DFT results

crystal	symmetry	method	result
Cd<sub>3</sub>S<sub>2</sub>Te<sub>3</sub>Zn<sub>2</sub>	Imm2	BEEF-vdW	unit-cell volume 596.0 Å³; number of formula units Z 2
B<sub>2</sub>Bi<sub>2</sub>Rh<sub>6</sub>Sn<sub>3</sub>	P-62m	r2SCAN	volume of the unit cell (13 atoms) 227.0 Å³
Be<sub>2</sub>Hg<sub>5</sub>S<sub>8</sub>Zn	C2	PBEsol	cell volume V 678.0 Å³; number of formula units Z 2
TiRuCoGa	F-43m	r2SCAN	unit cell volume (Z = 4) 207.6 Å³; volume per atom 12.97 Å³
Ge<sub>3</sub>RuY	I4mm	PBEsol	unit cell volume 185.9 Å³; number of formula units Z 2
GaTa<sub>3</sub>	Cmcm	r2SCAN	volume of the unit cell (Z = 4) 278.6 Å³
BaPb4Te5	Immm	HSE06	cell volume (Z = 2) 728.0 Å³
AuCl<sub>6</sub>GaK<sub>2</sub>	Fm-3m	PET-MAD-S 1.6 (machine-learned potential)	unit-cell volume 1032 Å³; number of formula units Z 4; volume per atom 25.81 Å³
As<sub>3</sub>Ba<sub>2</sub>Fe<sub>2</sub>PZn<sub>2</sub>	P4mm	r2SCAN	unit cell volume 216.8 Å³; number of atoms in the cell 10; volume per atom 21.68 Å³
CdCl2	Pnnm	SCAN	volume of the unit cell 147.7 Å³; number of atoms in the cell 6; volume per atom 24.62 Å³
TiV<sub>3</sub>	P4/nmm	PBEsol	volume of the conventional unit cell 110.9 Å³; number of formula units Z 2
C<sub>3</sub>NbSiW	P3m1	r2SCAN	unit cell volume (Z = 1) 74.44 Å³
N<sub>2</sub>OSiTi	Cc	MACE-MPA-0 (machine-learned potential)	unit cell volume 287.4 Å³; number of atoms in the cell 20
Nb<sub>3</sub>Ta<sub>4</sub>	I4/mmm	HSE06	unit-cell volume 251.6 Å³; number of formula units Z 2
FeGaPt<sub>2</sub>	I4/mmm	PBEsol	conventional cell volume (8 atoms) 111.5 Å³
BaSrGe	F-43m	r2SCAN	unit-cell volume 486.0 Å³; number of formula units Z 4
NaSrHgBi	F-43m	r2SCAN+rVV10	unit cell volume 480.0 Å³; number of formula units Z 4; volume per atom 30.00 Å³
strontium tetraborate (SrB<sub>4</sub>O<sub>7</sub>)	Pmn2<sub>1</sub>	r2SCAN	unit cell volume 201.1 Å³; number of formula units Z 2; volume per atom 8.380 Å³
TaTe4	P4/mcc	r2SCAN+rVV10	conventional cell volume 294.4 Å³; number of formula units Z 2; volume per atom 29.44 Å³
MoPdTiZr	P4mm	mBEEF	conventional cell volume (Z = 1) 67.42 Å³
FeSc<sub>2</sub>Sn<sub>2</sub>Tl<sub>4</sub>	I4/mmm	PBEsol	unit cell volume (Z = 2) 414.9 Å³; volume per atom 23.05 Å³
La2YAg6Al6	Fmmm	HSE06	unit cell volume (60 atoms) 1271 Å³
BaGa<sub>2</sub>HfO<sub>6</sub>	R-3	LDA	volume of the unit cell (hexagonal axes) 441.6 Å³; number of formula units Z 3
CuLaY<sub>2</sub>	P4mm	LDA	cell volume V 103.1 Å³; number of formula units Z 1
Al<sub>4</sub>GeO<sub>8</sub>	C2/m	PBE	volume of the unit cell (26 atoms) 265.6 Å³
RuSi<sub>24</sub>Ta<sub>11</sub>	C2	r2SCAN	unit cell volume 1026 Å³; number of atoms in the cell 72
Mg3PoSe2	Cmc21	r2SCAN+rVV10	volume of the conventional unit cell (24 atoms) 697.9 Å³
MgSrZn<sub>2</sub>	R-3m	MACE-MPA-0 (machine-learned potential)	conventional cell volume (hexagonal axes, Z = 3) 312.3 Å³
AgAs<sub>2</sub>NaRa	F222	r2SCAN	unit cell volume (20 atoms) 513.1 Å³; volume per atom 25.65 Å³
Ge<sub>4</sub>SSeSn<sub>4</sub>Te<sub>6</sub>	I4mm	PET-OMat-S (machine-learned potential)	cell volume (32 atoms) 927.7 Å³; volume per atom 28.99 Å³
CdGeAsSb	Cc	r2SCAN	volume of the unit cell 452.5 Å³; number of formula units Z 4
magnesium monosulfide (MgS)	P6<sub>3</sub>mc	MACE-MPA-0 (machine-learned potential)	unit cell volume (16 atoms) 371.6 Å³